DFT results

With PET-MAD-S 1.6+D3(BJ) (machine-learned potential), we obtain for SnHfO4 [Cmmm] a conventional cell volume of 147.0 Å³ and a number of formula units Z of 2.
With PET-OMAD-S (machine-learned potential), we obtain for Al2GaP2As [I-4m2] a conventional cell volume (Z = 2) of 253.6 Å³.
With PBE+U, we obtain for MnBe3NaF9 [P-6c2] a conventional cell volume of 361.2 Å³, a number of atoms in the cell of 28 and a volume per atom of 12.90 Å³.
Calculations on Pt4NiAl3 [I4/mmm] with DFT-HSE06 yield a conventional cell volume of 221.4 Å³ and a number of formula units Z of 2.
Calculations on NbTiSb [I4mm] with DFT-HSE06 yield a conventional cell volume of 109.8 Å³ and a number of atoms in the cell of 6.
Calculations on α-tin monosulfide [Pnma] with DFT-HSE06 yield a conventional cell volume of 202.7 Å³ and a number of atoms in the cell of 8.
With HISS, we obtain for YCaAsS [R3m] a conventional cell volume (hexagonal axes, 12 atoms) of 290.6 Å³ and a volume per atom of 24.22 Å³.
With DFT-HSE06, we obtain for Ba3GeO5 [I4/mcm] a conventional cell volume of 623.2 Å³ and a number of atoms in the cell of 36.
Calculations on ZrHfO2S2 [R3m] with r2SCAN+rVV10 yield a conventional cell volume (hexagonal axes) of 598.3 Å³ and a number of formula units Z of 6.
With DFT-r2SCAN, we obtain for Ga2Zn2Y [I4/mmm] a conventional cell volume of 179.5 Å³, a number of atoms in the cell of 10 and a volume per atom of 17.95 Å³.
Calculations on Al3Cu3Ag2 [R32] with r2SCAN+SOC yield a conventional cell volume (hexagonal axes, Z = 3) of 344.2 Å³.
Calculations on In2AsSb [R-3m] with DFT-PBEsol yield a conventional cell volume (hexagonal axes) of 300.5 Å³ and a number of atoms in the cell of 12.
Calculations on kesterite Cu2ZnSiS4 [I-4] with PET-MAD-S 1.6 (machine-learned potential) yield a conventional cell volume (16 atoms) of 287.0 Å³.
Calculations on AuW [Pm-3m] with PET-OMat-S (machine-learned potential) yield a conventional cell volume of 33.69 Å³ and a number of atoms in the cell of 2.
With GFN1-xTB (tight binding), we obtain for Ge (germanium) [I4/mmm] a conventional cell volume of 37.19 Å³ and a number of atoms in the cell of 2.
Calculations on Ba2W3O10 [C2/m] with DFT-r2SCAN yield a conventional cell volume (Z = 4) of 811.8 Å³.
Calculations on orthorhombic LaInO3 [Pnma] with MS2 yield a conventional cell volume (20 atoms) of 279.8 Å³.
With MS2, we obtain for zinc-blende GaAs [F-43m] a conventional cell volume of 183.8 Å³, a number of atoms in the cell of 8 and a volume per atom of 22.98 Å³.
Calculations on Gd2CN2O2 [P-3m1] with DFT-r2SCAN yield a conventional cell volume (Z = 1) of 101.7 Å³.
Calculations on RuLaSi2 [P2_1/m] with DFT-r2SCAN yield a conventional cell volume (Z = 2) of 153.0 Å³ and a volume per atom of 19.13 Å³.
With DFT (LDA), we obtain for ZnSrCaN2 [I4mm] a conventional cell volume (Z = 2) of 166.1 Å³ and a volume per atom of 16.61 Å³.
Calculations on Sn4SrCs2 [R3m] with DFT-PBE yield a conventional cell volume (hexagonal axes, Z = 3) of 873.2 Å³.
Calculations on W3SiGe5 [C2] with r2SCAN+D3(BJ) yield a conventional cell volume (18 atoms) of 262.1 Å³.
With DFT-PBEsol, we obtain for InZrN2 [Fd-3m] a conventional cell volume of 789.6 Å³ and a number of atoms in the cell of 64.
With DFT-PBE, we obtain for Ag2FeO2 [R-3m] a conventional cell volume (hexagonal axes) of 187.0 Å³, a number of atoms in the cell of 15 and a volume per atom of 12.46 Å³.
With DFT (LDA), we obtain for Al2InZr [P4/mmm] a conventional cell volume of 72.13 Å³, a number of atoms in the cell of 4 and a volume per atom of 18.03 Å³.
Calculations on Al3Ir4ZrCa [P4/mmm] with DFT-r2SCAN yield a conventional cell volume (Z = 1) of 155.1 Å³.
Calculations on Co3RuY2 [R-3m] with HISS yield a conventional cell volume (hexagonal axes, 18 atoms) of 312.9 Å³.
Calculations on Tc3Zr2Si4 [P2_1/c] with DFT-r2SCAN yield a conventional cell volume (Z = 2) of 270.9 Å³ and a volume per atom of 15.05 Å³.
Calculations on TcSc5 [C2/m] with DFT-r2SCAN yield a conventional cell volume (Z = 2) of 271.2 Å³.
With DFT-r2SCAN, we obtain for Al5Fe6Mo [Immm] a conventional cell volume of 304.3 Å³ and a number of atoms in the cell of 24.
With DFT-HSE06, we obtain for VCu3Zn2 [P4/mmm] a conventional cell volume (Z = 1) of 76.70 Å³.